Calculated properties

Q: What does DFT (r2SCAN) give for the barium cobalt phosphide Ba₂Co₅P₄ (C2/m, #12)?
A: The energy above hull is 60 meV/atom, the cohesive energy is 4.47 eV/atom, the states at Fermi level is 0.46 per eV per atom, the unenhanced Sommerfeld coefficient is 11.8 mJ/(mol K²) and the density is 6.29 g/cm³.

Q: What does PBEsol+DMFT give for the cobalt indium nitride Co₃InN (Pm-3m, #221) (on the lattice of Co3PdN)?
A: The electronic heat capacity coefficient γ is 32.460 mJ/(mol K²).

Q: What does DFT (r2SCAN) give for V₃CoRu₂ intermetallic (P4/mmm, #123)?
A: The energy above hull is 30 meV/atom, the cohesive energy is 5.49 eV/atom, the states at Fermi level is 0.84 per eV per atom, the unenhanced Sommerfeld coefficient is 11.82 mJ/(mol K²) and the density is 8.84 g/cm³.

Task: estimate the DFT (r2SCAN) result for the molybdenum nickel phosphide MoNiP₈ (P-31c, #163).
Answer: energy above hull 17 meV/atom, cohesive energy 4.05 eV/atom, states at Fermi level 0.14 per eV per atom, unenhanced Sommerfeld coefficient 3.3 mJ/(mol K²) and density 4.53 g/cm³

Q: What does DFT (r2SCAN) give for RbB₃N₂H₁₂ (P2₁/c, #14)?
A: The isochoric heat capacity (50 K) is 41 J/(mol K), the isochoric heat capacity (100 K) is 77 J/(mol K), the isochoric heat capacity (200 K) is 121 J/(mol K), the isochoric heat capacity (298 K) is 160 J/(mol K), the isochoric heat capacity (600 K) is 265 J/(mol K) and the isochoric heat capacity (1000 K) is 340 J/(mol K).

Task: estimate the DFT (r2SCAN) result for Hf5Co3 (P63/mcm).
Answer: energy above hull 132 meV/atom, cohesive energy 5.93 eV/atom, states at Fermi level 0.77 per eV per atom, unenhanced Sommerfeld coefficient 14.48 mJ/(mol K²), density 12.98 g/cm³ and formation energy with spin-orbit coupling -0.186 eV/atom

Task: estimate the DFT (r2SCAN) result for Sn₃GeO₈ (Immm, #71).
Answer: vibrational entropy (50 K) 8 J/(mol K), vibrational entropy (100 K) 42 J/(mol K), vibrational entropy (200 K) 125 J/(mol K), vibrational entropy (298 K) 203 J/(mol K), vibrational entropy (600 K) 377 J/(mol K) and vibrational entropy (1000 K) 521 J/(mol K)

Q: What does DFT (r2SCAN) give for skutterudite IrP3 (Im-3)?
A: The isochoric heat capacity (50 K) is 8.4 J/(mol K), the isochoric heat capacity (100 K) is 30.0 J/(mol K), the isochoric heat capacity (200 K) is 65.2 J/(mol K), the isochoric heat capacity (298 K) is 80.8 J/(mol K), the isochoric heat capacity (600 K) is 94.4 J/(mol K) and the isochoric heat capacity (1000 K) is 97.6 J/(mol K).

Q: What does DFT (r2SCAN) give for Y4Pd2Zn5 (P2/m)?
A: The energy above hull is 128 meV/atom, the cohesive energy is 3.41 eV/atom, the states at Fermi level is 0.58 per eV per atom, the unenhanced Sommerfeld coefficient is 15.0 mJ/(mol K²) and the density is 6.42 g/cm³.

Q: What does r²SCAN, harmonic, at constant volume give for CaAl2Si2-type BaMg₂As₂ (P-3m1, #164)?
A: The harmonic heat capacity at 298 K by r2SCAN is 117.5 J/(mol K).

Task: estimate the r²SCAN+rVV10 result for the bismuth tin selenide Bi₂SnSe₄ (R-3m, #166).
Answer: vibrational entropy (50 K) 60.9 J/(mol K), vibrational entropy (100 K) 145.6 J/(mol K), vibrational entropy (200 K) 255.5 J/(mol K), vibrational entropy (298 K) 322.7 J/(mol K), vibrational entropy (600 K) 443.1 J/(mol K) and vibrational entropy (1000 K) 532.0 J/(mol K)

Task: estimate the DFT (r2SCAN) result for monoclinic CuNb₂O₆.
Answer: vibrational entropy (50 K) 9.0 J/(mol K), vibrational entropy (100 K) 36.9 J/(mol K), vibrational entropy (200 K) 105.3 J/(mol K), vibrational entropy (298 K) 165.6 J/(mol K), vibrational entropy (600 K) 299.7 J/(mol K) and vibrational entropy (1000 K) 407.7 J/(mol K)